Simulation summary

[r2SCAN] rhombohedral Sc₂MgRh₄In intermetallic in R-3m: mean Bader charge (Sc) = 1.59 e, mean Bader charge (Mg) = 1.58 e, mean Bader charge (Rh) = -1.30 e, mean Bader charge (In) = 0.44 e
[r2SCAN] monoclinic Sb1 Sc4 Se1 Te2 in P2/m: mean Bader charge (Sc) = 1.55 e, mean Bader charge (Sb) = -1.76 e, mean Bader charge (Te) = -1.39 e, mean Bader charge (Se) = -1.67 e
[r2SCAN] WMo3 in Cm: mean Bader charge (W) = -0.15 e, mean Bader charge (Mo) = 0.05 e
[r2SCAN] orthorhombic Cu4 Se3 Te1 in Pmn2₁: mean Bader charge (Cu) = 0.42 e, mean Bader charge (Te) = -0.12 e, mean Bader charge (Se) = -0.53 e
[r2SCAN+rVV10] monoclinic cesium rubidium copper phosphide (CsRbCuP) in P2₁/m: mean Bader charge (Cs) = 0.68 e, mean Bader charge (Rb) = 0.72 e, mean Bader charge (Cu) = -0.08 e, mean Bader charge (P) = -1.32 e
[r2SCAN+rVV10] C14H17F2NO4 in P-1: mean Bader charge (C) = 0.47 e, mean Bader charge (H) = 0.05 e, mean Bader charge (O) = -1.19 e, mean Bader charge (N) = -1.30 e, mean Bader charge (F) = -0.68 e
[r2SCAN] tetragonal Ti₂NiZn intermetallic in P4/mmm: mean Bader charge (Ti) = 1.20 e, mean Bader charge (Ni) = -1.38 e, mean Bader charge (Zn) = -1.02 e
[r2SCAN+rVV10] monoclinic C₁₄H₂₀ClN in P2₁: mean Bader charge (C) = 0.04 e, mean Bader charge (H) = 0.07 e, mean Bader charge (N) = -1.04 e, mean Bader charge (Cl) = -0.78 e
[r2SCAN] orthorhombic Y₂CoNi₂ intermetallic in Immm: mean Bader charge (Y) = 1.50 e, mean Bader charge (Co) = -0.70 e, mean Bader charge (Ni) = -1.15 e
[r2SCAN+rVV10] monoclinic C₅H₄Cl₂Cu₃N₃ in P2₁/m: mean Bader charge (Cu) = 0.67 e, mean Bader charge (C) = 0.56 e, mean Bader charge (N) = -1.34 e, mean Bader charge (H) = 0.13 e, mean Bader charge (Cl) = -0.65 e
[r2SCAN] orthorhombic FeRh₅Al₆ intermetallic in Immm: mean Bader charge (Fe) = -1.43 e, mean Bader charge (Rh) = -2.20 e, mean Bader charge (Al) = 2.07 e
[r2SCAN] monoclinic magnesium hafnium niobium nitride (Mg₂HfNb₃N₆) in C2/m: mean Bader charge (Mg) = 1.73 e, mean Bader charge (Hf) = 2.28 e, mean Bader charge (Nb) = 1.92 e, mean Bader charge (N) = -1.91 e